{"formula": "Ca2Cu2Ga", "sg": "Immm", "xc": "r2SCAN", "total spin moment per formula unit [μB]": 0.00}
{"formula": "TlAg3Te2", "sg": "Ama2", "xc": "PBE", "total spin moment per formula unit [μB]": 0.00}
{"formula": "MgTiN2", "sg": "R-3m", "xc": "HSE06", "total spin moment per formula unit [μB]": 0.00}
{"formula": "HfOsBe2", "sg": "Fm-3m", "xc": "r2SCAN", "total spin moment per formula unit [μB]": 0.00}
{"formula": "SrRh2O4", "sg": "P2/c", "xc": "r2SCAN", "total spin moment per formula unit [μB]": 0.00}
{"formula": "Cu4MnNiGe2S8", "sg": "Amm2", "xc": "WC", "remark": "another spin order may be lower", "total spin moment per formula unit [μB]": 5.45}
{"formula": "Li8VO6", "sg": "R-3", "xc": "r2SCAN", "remark": "the magnetic order is undecided", "total spin moment per formula unit [μB]": 1.00}
{"formula": "DyRu2Pb2", "sg": "I4/mmm", "xc": "PBEsol", "remark": "another spin order may be lower", "total spin moment per formula unit [μB]": 4.66}
{"formula": "Zn4TeSe3", "sg": "P-43m", "xc": "r2SCAN+rVV10", "total spin moment per formula unit [μB]": 0.00}
{"formula": "Fe3GaSi2", "sg": "P6/mmm", "xc": "PBEsol", "remark": "other calculations of this phase find no net moment", "total spin moment per formula unit [μB]": 4.06}
{"formula": "CaY2Te4", "sg": "P2/m", "xc": "r2SCAN+rVV10", "total spin moment per formula unit [μB]": 0.00}
{"formula": "V4MnNi10", "sg": "Immm", "xc": "r2SCAN", "remark": "the magnetic order is undecided", "total spin moment per formula unit [μB]": 1.79}
{"formula": "HfCoGa2", "sg": "I4mm", "xc": "r2SCAN", "total spin moment per formula unit [μB]": 0.00}
{"formula": "Lu3FeOs5", "sg": "R-3m", "xc": "LDA", "total spin moment per formula unit [μB]": 0.00}
{"formula": "BaAu3Si", "sg": "I4mm", "xc": "r2SCAN", "total spin moment per formula unit [μB]": 0.00}
{"formula": "AgZn2InTe4", "sg": "I-4", "xc": "r2SCAN+rVV10", "total spin moment per formula unit [μB]": 0.00}
{"formula": "Sr2CdWO6", "sg": "P21/c", "xc": "r2SCAN", "total spin moment per formula unit [μB]": 0.00}
{"formula": "theta-CuAl2", "xc": "LDA", "total spin moment per formula unit [μB]": 0.00}
{"formula": "CsUCuSe3", "sg": "Cmcm", "xc": "LDA", "total spin moment per formula unit [μB]": 2.00}
{"formula": "CrMoN2", "sg": "P4/mmm", "xc": "PBEsol", "remark": "another spin order may be lower", "total spin moment per formula unit [μB]": 1.91}
{"formula": "pyrochlore Lu2V2O7", "sg": "Fd-3m", "xc": "r2SCAN+U", "total spin moment per formula unit [μB]": 2.00}
{"formula": "Pu3Al", "sg": "P4mm", "xc": "r2SCAN", "total spin moment per formula unit [μB]": 0.00}
{"formula": "ScTiCu4", "sg": "P4/nmm", "xc": "PBE", "total spin moment per formula unit [μB]": 0.00}
{"formula": "VIBr", "sg": "Pnma", "xc": "r2SCAN", "total spin moment per formula unit [μB]": 3.0}